[DFT-r2SCAN] ThNiSi in P6_3/mmc: unit-cell volume = 116.7 Å³, number of atoms in the cell = 6, volume per atom = 19.45 Å³
[DFT-PBEsol] ZnCdSnGeAs4 in P1: conventional cell volume = 601.5 Å³, number of formula units Z = 3
[PET-OMat-S (machine-learned potential)] Pt3RuSiGe3 in Pm: cell volume V (8 atoms) = 128.1 Å³
[r²SCAN+rVV10] Li2Ca2BiSb in P-6m2: unit cell volume = 150.4 Å³, number of formula units Z = 1
[DFT-r2SCAN] In4AlSb4As in R3m: unit-cell volume (hexagonal axes, 30 atoms) = 980.5 Å³
[SCAN] NbN in Fm-3m: unit cell volume (8 atoms) = 85.51 Å³, volume per atom = 10.69 Å³
[MACE-MPA-0 (machine-learned potential)] Ge2SSe in C2/m: unit cell volume = 343.9 Å³, number of formula units Z = 4
[DFT-r2SCAN] MgZrPd2 in P6_3/mmc: volume of the conventional unit cell (8 atoms) = 142.9 Å³
[DFT-PBE] InSbSeTe2 in Imm2: volume of the unit cell (20 atoms) = 617.5 Å³, volume per atom = 30.87 Å³
[DFT-r2SCAN] La4YN5 in I4: unit cell volume = 359.4 Å³, number of atoms in the cell = 20
[PET-OMAD-S (machine-learned potential)] Ag2InGaSe4 in I-4: unit cell volume = 428.7 Å³, number of formula units Z = 2
[DFT-r2SCAN] Li6NiSi2 in P3m1: unit cell volume = 117.6 Å³, number of formula units Z = 1, volume per atom = 13.07 Å³
[r²SCAN+rVV10] SrZnSb2 in P4/nmm: unit-cell volume = 219.5 Å³, number of atoms in the cell = 8
[SevenNet-l3i5 (machine-learned potential)] HgAg4 in Immm: unit cell volume (10 atoms) = 190.5 Å³, volume per atom = 19.05 Å³
[DFT-PBEsol] Sn7C6Si in R3m: unit cell volume (hexagonal axes, 42 atoms) = 747.1 Å³, volume per atom = 17.79 Å³
[DFT-r2SCAN] diamond-cubic Ge in Fd-3m: cell volume V = 182.9 Å³, number of atoms in the cell = 8